First-principles data

| compound | symmetry | method | result |
|---|---|---|---|
| Co6Ge6Ti | P6/mmm | r²SCAN | quadrupole coupling size (Co) 17.8 MHz; highest NQR line (Co) 3.71 MHz |
| cubic K2O3Sn2 | - | r²SCAN | field gradient Vzz (O) 9.18 ×10²¹ V/m²; field gradient's asymmetry (O) 0.01; quadrupole coupling size (O) 5.68 MHz; highest NQR line (O) 1.71 MHz |